First-principles data

At the PBEsol level, CrMnO4 (Cmcm) (remark: not the ground state) shows a unit-cell volume (Z = 4) of 282.0 Å³ and a volume per atom of 11.75 Å³. According to r2SCAN, NaCl-type CsF has a volume of the unit cell of 219.1 Å³ and a number of atoms in the cell of 8. According to PBEsol, Mg3Cd3SeTe5 (P3m1) has a volume of the conventional unit cell of 392.6 Å³, a number of formula units Z of 1 and a volume per atom of 32.71 Å³. According to PBEsol, Y7TaPd40Sn8 (I4/mmm) has a conventional cell volume (Z = 2) of 1949 Å³. According to r2SCAN, Fe4CoSn (P4/mmm) has a unit cell volume of 77.94 Å³ and a number of atoms in the cell of 6. At the MACE-MPA-0 (machine-learned potential) level, PbSb2O6-type CaSb2O6 (P-31m) shows a volume of the unit cell of 125.0 Å³ and a number of atoms in the cell of 9. According to SevenNet-l3i5 (machine-learned potential), Hg2SeTe (P2) has a cell volume V of 379.2 Å³, a number of atoms in the cell of 12 and a volume per atom of 31.60 Å³. At the BEEF-vdW level, AlGaTe3 (Cmc21) shows a unit-cell volume of 635.3 Å³ and a number of formula units Z of 4. At the vdW-DF2 level, CeNi2Al3 (P6/mmm) shows a volume of the conventional unit cell (Z = 1) of 103.4 Å³. At the OFR2 level, Nb3Mo3AlSn (R3) shows a unit cell volume (hexagonal axes, 24 atoms) of 399.4 Å³. According to r2SCAN+rVV10, CsMo3O9 (C2/m) has a cell volume of 774.3 Å³, a number of atoms in the cell of 52 and a volume per atom of 14.89 Å³. According to CHGNet 0.3.0 (machine-learned potential), Pb2ScBiO6 (P4/mmm) has a volume of the conventional unit cell (10 atoms) of 148.9 Å³. At the optB86b-vdW level, B5P2AsSb2 (C2) shows a volume of the conventional unit cell (Z = 2) of 289.7 Å³. According to r2SCAN+U, CrV2MoO6 (R3) has a unit cell volume (hexagonal axes, 30 atoms) of 314.7 Å³. At the rigid-ion Morse (force field) level, SnGeSi6O16 (C2) shows a volume of the unit cell of 711.8 Å³ and a number of formula units Z of 2. At the rVV10 level, Ge2VSbTe5 (P3m1) shows a volume of the unit cell (Z = 1) of 262.9 Å³ and a volume per atom of 29.21 Å³. At the r2SCAN level, BaCa4Rh (C2/c) shows a unit-cell volume of 948.2 Å³ and a number of atoms in the cell of 24. According to r2SCAN+rVV10, HfZrTaTe4Se2 (Cm) has a volume of the conventional unit cell (18 atoms) of 502.9 Å³. At the MACE-MPA-0 (machine-learned potential) level, Ga3PAs2 (Cc) shows a cell volume V (24 atoms) of 543.2 Å³ and a volume per atom of 22.63 Å³. At the PBEsol level, Ag2ZnSnS4 (C2) shows a cell volume V of 356.4 Å³ and a number of atoms in the cell of 16. According to revPBE+D3(BJ), SrHg2SnO5 (P3m1) has a unit cell volume (9 atoms) of 131.2 Å³ and a volume per atom of 14.58 Å³. According to PBEsol, TaSbO (C2/m) has a volume of the conventional unit cell (Z = 8) of 544.1 Å³. According to r2SCAN+rVV10, NaInI4 (P2/c) has a unit cell volume (12 atoms) of 452.6 Å³. According to HSE06, FeSn5 (I4/mcm) has a unit cell volume (Z = 4) of 591.2 Å³. According to r2SCAN, RbReF6 (Fm-3m) has a unit-cell volume (32 atoms) of 822.4 Å³. At the r2SCAN level, BaSr3Sb2O (I4mm) shows a unit cell volume (14 atoms) of 449.5 Å³. At the PBEsol level, Zr4VGe3 (I4/mcm) shows a conventional cell volume (Z = 4) of 568.4 Å³. According to r2SCAN, LaRu2Ge2 (I4/mmm) has a conventional cell volume of 188.2 Å³ and a number of formula units Z of 2. According to PBEsol, NbZrC2 (P4/mmm) has a cell volume (Z = 1) of 47.18 Å³ and a volume per atom of 11.80 Å³. According to PBE, Hf3ZrO8 (P-1) has a unit cell volume of 271.3 Å³, a number of formula units Z of 2 and a volume per atom of 11.30 Å³. At the LDA level, marcasite CrSb2 shows a cell volume V of 126.8 Å³ and a number of atoms in the cell of 6. According to r2SCAN+D3(BJ), Zn3InScO6 (R3m) has a unit cell volume (hexagonal axes, 33 atoms) of 405.3 Å³.